First-principles data

Compound  Symmetry  Theory  Result
Mg<sub>2</sub>STe  R3m  PET-OMAD-S (machine-learned potential)  unit cell volume (hexagonal axes) 330.3 Å³; number of formula units Z 3; volume per atom 27.52 Å³
Ta<sub>2</sub>Te (tantalum telluride)  P4/nmm  vdW-DF3-opt2  unit cell volume (Z = 2) 129.8 Å³
Pd-Au-Cu compound Pd<sub>2</sub>AuCu<sub>3</sub>  P4/mmm  BEEF-vdW  unit cell volume (Z = 1) 87.07 Å³
Fe-Pd-Cu compound Fe<sub>3</sub>Pd<sub>6</sub>Cu<sub>2</sub>  C2/m  r2SCAN  unit cell volume (22 atoms) 301.8 Å³
NiRhO<sub>3</sub> (nickel rhodium oxide)  R-3  r2SCAN  unit cell volume (hexagonal axes, 30 atoms) 303.6 Å³
MgYRh2Ga2  P-3m1  MS0  unit cell volume 104.5 Å³; number of formula units Z 1
Rb2SeBr4I2  C2/m  PBEsol  unit cell volume (Z = 2) 624.8 Å³
TiTa7  P4/mmm  GAM  unit cell volume 145.7 Å³; number of atoms in the cell 8